{"formula": "NiMgNd2O6", "sg": "R-3", "case": "temperature: 300", "xc": "HSE06", "lattice thermal conductivity along the most conductive direction at 300 K from the Boltzmann transport equation with HSE06 [W/(m K)]": 2.57, "isotopically pure mean κL at 300 K (HSE06, BTE) [W/(m K)]": 2.38, "relative contribution of four-phonon processes to the scattering of heat-carrying modes at 300 K, from the Boltzmann transport equation with HSE06 [%]": 22.2, "phonon MFP at 50% of cumulative κL at 300 K from the HSE06 Boltzmann transport equation [nm]": 2.7, "κph(300 K) along a from HSE06 Boltzmann transport calculations [W/(m K)]": 2.22, "b-axis lattice thermal conductivity at 300 K (HSE06, phonon BTE) [W/(m K)]": 2.22}
{"formula": "Ge6Sb3As", "sg": "Pm", "case": "temperature: 300", "xc": "HSE06+D3", "lattice thermal conductivity along the most conductive direction at 300 K from the Boltzmann transport equation with HSE06 [W/(m K)]": 16.08, "isotopically pure mean κL at 300 K (HSE06, BTE) [W/(m K)]": 8.84, "relative contribution of four-phonon processes to the scattering of heat-carrying modes at 300 K, from the Boltzmann transport equation with HSE06 [%]": 8.4, "phonon MFP at 50% of cumulative κL at 300 K from the HSE06 Boltzmann transport equation [nm]": 64.0, "κph(300 K) along a from HSE06 Boltzmann transport calculations [W/(m K)]": 7.19, "b-axis lattice thermal conductivity at 300 K (HSE06, phonon BTE) [W/(m K)]": 16.08}
{"formula": "AlSiCN", "sg": "P3m1", "case": "temperature: 300", "xc": "HSE06", "lattice thermal conductivity along the most conductive direction at 300 K from the Boltzmann transport equation with HSE06 [W/(m K)]": 340.46, "isotopically pure mean κL at 300 K (HSE06, BTE) [W/(m K)]": 316.24, "relative contribution of four-phonon processes to the scattering of heat-carrying modes at 300 K, from the Boltzmann transport equation with HSE06 [%]": 1.6, "phonon MFP at 50% of cumulative κL at 300 K from the HSE06 Boltzmann transport equation [nm]": 452.1, "κph(300 K) along a from HSE06 Boltzmann transport calculations [W/(m K)]": 340.46, "b-axis lattice thermal conductivity at 300 K (HSE06, phonon BTE) [W/(m K)]": 340.46}